orthorhombic Cu2Si [Cmmm] was studied in r²SCAN, where its average QTAIM atomic volume of Cu equals 11.1 Å^3 and its average QTAIM atomic volume of Si equals 13.5 Å^3.
Within r2SCAN+D4, CdI2-type HfTe2 is found to have an enthalpy of formation of -0.99 eV/atom.
orthorhombic NaYSiO4 [Pnma] was studied in r²SCAN, where its b-axis hole effective mass equals 1.6 m₀ and its effective mass of holes in the c direction equals 3.9 m₀.
Within r²SCAN, hexagonal Mg3Rh2IrSn3 [P-62m] is found to have a plasma energy of 3.73 eV, a √⟨v_F²⟩ of 4.43 ×10⁵ m/s, a ρ0 × λ of 20.2 ×10⁻¹⁶ Ω m², a smallest principal plasma frequency of 3.05 eV, a largest principal plasma frequency of 4.02 eV and a ρ × λ (best axis) of 19.8 ×10⁻¹⁶ Ω m².